Calculated properties

[SevenNet-l3i5 (machine-learned potential)] R-niobia: unit cell volume = 205.8 Å³, number of formula units Z = 2
[HISS] LaPt2Cu2 in P4/mmm: unit cell volume (5 atoms) = 93.67 Å³
[MACE-MPA-0 (machine-learned potential)] Ga2AsBi in P-4m2: unit cell volume = 113.0 Å³, number of atoms in the cell = 4, volume per atom = 28.25 Å³
[r2SCAN+rVV10] GeIr2O7 in C2221: unit cell volume (160 atoms) = 1685 Å³
[MACE-MPA-0 (machine-learned potential)] RhNiP in P4/nmm: unit cell volume = 72.55 Å³, number of formula units Z = 2, volume per atom = 12.09 Å³
[DFT (PBE)] ordered Si0.5Ge0.5 in P-6m2: unit cell volume (4 atoms) = 87.67 Å³, volume per atom = 21.92 Å³
[r2SCAN meta-GGA] PdSn2 in Fm-3m: unit cell volume = 272.8 Å³, number of formula units Z = 4
[r2SCAN+rVV10] La2Ni2In in P4/mbm: unit cell volume (Z = 2) = 221.5 Å³
[PET-OMat-S (machine-learned potential)] WMoPtNi in Pmmm: unit cell volume = 57.70 Å³, number of formula units Z = 1, volume per atom = 14.42 Å³
[rVV10] C2H3AgClN in P21/m: unit cell volume (Z = 2) = 216.5 Å³, volume per atom = 13.53 Å³
[HSE06 hybrid DFT] CsCl3 in R-3m: unit cell volume (hexagonal axes, 12 atoms) = 602.5 Å³, volume per atom = 50.21 Å³
[DFT-LDA] ordered Sr2.5Ca0.5Sn0.5Ge0.5O in Amm2: unit cell volume (20 atoms) = 479.5 Å³, volume per atom = 23.97 Å³
[r2SCAN meta-GGA] magnesium hexafluorogermanate (MgGeF6) in R-3: unit cell volume (hexagonal axes) = 285.1 Å³, number of atoms in the cell = 24
[r2SCAN meta-GGA] TiVO4 in P21/m: unit cell volume = 188.6 Å³, number of atoms in the cell = 12
[DFT (PBE)] ordered CdSe0.5S0.25Te0.25 in Amm2: unit cell volume (16 atoms) = 486.1 Å³
[vdW-DF-cx] NaCu3ZrSe2S2 in Cmm2: unit cell volume = 391.0 Å³, number of atoms in the cell = 18
[DFT (PBEsol)] YAg2 in I4/mmm: unit cell volume (Z = 2) = 122.9 Å³
[r2SCAN meta-GGA] Mn4CuAu in P4/mmm: unit cell volume (6 atoms) = 87.12 Å³
[r2SCAN meta-GGA] Pd5Au4 in C2/m: unit cell volume = 288.7 Å³, number of formula units Z = 2
[r2SCAN+rVV10] C14H8Br2 in P21: unit cell volume (Z = 2) = 535.7 Å³, volume per atom = 11.16 Å³
[r2SCAN meta-GGA] HfWOs in Cmcm: unit cell volume = 416.9 Å³, number of formula units Z = 8
[r2SCAN meta-GGA] Pt4Ti3PdSi2Ge2 in I4mm: unit cell volume (24 atoms) = 376.1 Å³
[r2SCAN meta-GGA] YZn2Ga2 in Fmmm: unit cell volume = 358.1 Å³, number of formula units Z = 4
[rigid-ion Morse (force field)] ordered CaTi0.5Zr0.5O3 in P4/mmm: unit cell volume = 127.2 Å³, number of atoms in the cell = 10
[r2SCAN+D3(BJ)] C11H8BrN3O in P-1: unit cell volume = 499.6 Å³, number of formula units Z = 2
[r2SCAN meta-GGA] Li3MnIrO5 in C2/m: unit cell volume = 355.6 Å³, number of formula units Z = 4
[HSE06 hybrid DFT] lead bromide fluoride (PbBrF) in P4/nmm: unit cell volume = 139.0 Å³, number of formula units Z = 2
[DFT (PBEsol)] InScO3 in Pm-3m: unit cell volume = 64.22 Å³, number of formula units Z = 1, volume per atom = 12.84 Å³
[DFT (PBEsol)] Rb2ZnNiCl6 in P-3m1: unit cell volume (10 atoms) = 244.8 Å³
[DFT (PBE)] Ti4AlSiC2 in Pm: unit cell volume = 108.2 Å³, number of formula units Z = 1
[PET-MAD-S 1.6 (machine-learned potential)] MgCd2ZnSe4 in P3m1: unit cell volume (8 atoms) = 213.3 Å³
[r2SCAN+D3(BJ)] HfSi4C5 in P3m1: unit cell volume = 112.7 Å³, number of atoms in the cell = 10